* amorphous Si58Y28B14 oxynitride with 48% N: r²SCAN+rVV10 (remark: a learned potential made the glass) electronic dielectric constant ε$_{el}$ 3.59, relative permittivity ε$_r$ (static) 10.6
* a-Ge–Te–Se (5 at.% Ge, 10 at.% Te and 85 at.% Se): r²SCAN+rVV10 (remark: a learned potential made the glass) electronic dielectric constant ε$_{el}$ 8.22, relative permittivity ε$_r$ (static) 11.9
* amorphous indium gallium zinc oxide (In$_{0.57}$Ga$_{0.33}$Zn$_{0.1}$O$_{1.45}$): r²SCAN+rVV10 (remark: a learned potential made the glass) electronic dielectric constant ε$_{el}$ 4.18, relative permittivity ε$_r$ (static) 14.8
* a-Ge–Te–Se (16 at.% Ge, 9 at.% Te and 75 at.% Se): r²SCAN+rVV10 (remark: a learned potential made the glass) electronic dielectric constant ε$_{el}$ 7.66, relative permittivity ε$_r$ (static) 10.8
* a-Si-Ca-O-N (cation ratio Si:Ca = 76:24, N/(N+O) = 0.52): r²SCAN+rVV10 (remark: a learned potential made the glass) electronic dielectric constant ε$_{el}$ 3.34, relative permittivity ε$_r$ (static) 9.88
* a-Si–Sb–Te–Se (22 at.% Si, 12 at.% Sb, 27 at.% Te and 39 at.% Se): r²SCAN+rVV10 (remark: a learned potential made the glass) electronic dielectric constant ε$_{el}$ 7.49, relative permittivity ε$_r$ (static) 11.6
* a-Si-B-Al-La-O-N (cation ratio Si:B:Al:La = 72:11:10:7, N/(N+O) = 0.38): r²SCAN+rVV10 (remark: a learned potential made the glass) electronic dielectric constant ε$_{el}$ 3.00, relative permittivity ε$_r$ (static) 7.15
* amorphous As44Se56: r²SCAN+rVV10 (remark: a learned potential made the glass) electronic dielectric constant ε$_{el}$ 8.46, relative permittivity ε$_r$ (static) 12.1
* a-Ge–Sb–Te–Se (20 at.% Ge, 22 at.% Sb, 27 at.% Te and 31 at.% Se): r²SCAN+rVV10 (remark: a learned potential made the glass) electronic dielectric constant ε$_{el}$ 14.5, relative permittivity ε$_r$ (static) 29.2
* amorphous Al58Ti42 oxide: r²SCAN+rVV10 (remark: a learned potential made the glass) electronic dielectric constant ε$_{el}$ 3.94, relative permittivity ε$_r$ (static) 16.6
* a-Al$_{0.49}$P$_{0.3}$B$_{0.21}$O$_x$: r²SCAN+rVV10 (remark: a learned potential made the glass) electronic dielectric constant ε$_{el}$ 2.36, relative permittivity ε$_r$ (static) 5.30
* a-Hf$_{0.67}$Si$_{0.18}$Bi$_{0.15}$O$_x$: r²SCAN+rVV10 (remark: a learned potential made the glass) electronic dielectric constant ε$_{el}$ 4.12, relative permittivity ε$_r$ (static) 18.1
* amorphous Si49Al17B17Mg17 oxide: r²SCAN+rVV10 (remark: a learned potential made the glass) electronic dielectric constant ε$_{el}$ 2.37, relative permittivity ε$_r$ (static) 5.70
* amorphous C42H39Si19 at 1.984 g/cm³: r²SCAN+rVV10 (remark: a learned potential made the glass) electronic dielectric constant ε$_{el}$ 4.66, relative permittivity ε$_r$ (static) 5.95
* a-AlBO$_x$ (Al:B = 57:43): r²SCAN+rVV10 (remark: a learned potential made the glass) electronic dielectric constant ε$_{el}$ 2.55, relative permittivity ε$_r$ (static) 6.16
* a-Zr$_{0.7}$Al$_{0.3}$O$_x$: r²SCAN+rVV10 (remark: a learned potential made the glass) electronic dielectric constant ε$_{el}$ 4.19, relative permittivity ε$_r$ (static) 18.7